First-principles data

Co3NiSi8 (Pmmm)
functional: GFN1-xTB (tight binding)
unit cell volume (12 atoms): 166.7 Å³

Cu3 Ru1 (C2/m, No. 12)
functional: GGA-PBEsol
unit cell volume (8 atoms): 96.09 Å³

Au4 Ca1 Sb2 (R3̄m, No. 166)
functional: HSE
unit cell volume (hexagonal axes): 471.9 Å³
number of formula units Z: 3
volume per atom: 22.47 Å³

Mg4 Se1 Te3 (P4̄m2, No. 115)
functional: LDA
unit cell volume: 249.1 Å³
number of atoms in the cell: 8

Hf2CTe (R3m)
functional: HSE
volume of the conventional unit cell (hexagonal axes): 209.0 Å³
number of formula units Z: 3

Cl4 Na2 V1 (Cmmm, No. 65)
functional: r²SCAN+U
unit cell volume (Z = 2): 334.6 Å³

InGaAl4Sb4As2 (Cm)
functional: HSE
unit cell volume (24 atoms): 671.0 Å³
volume per atom: 27.96 Å³

In4 O9 Sr3 (R32, No. 155)
functional: r²SCAN
unit-cell volume (hexagonal axes, Z = 3): 703.7 Å³

CsInGeTe4 (C2)
functional: r²SCAN+rVV10
unit cell volume: 558.6 Å³
number of atoms in the cell: 14

Au2 P4 Sr3 Zn2 (P3̄m1, No. 164)
functional: r²SCAN+rVV10
unit cell volume (11 atoms): 240.4 Å³

Al2 Ga1 N3 (P3m1, No. 156)
functional: GGA-PBE
cell volume (Z = 2): 132.1 Å³

Al2 Sc5 Si1 (Cmcm, No. 63)
functional: GGA-PBE
unit cell volume: 678.1 Å³
number of formula units Z: 4
volume per atom: 21.19 Å³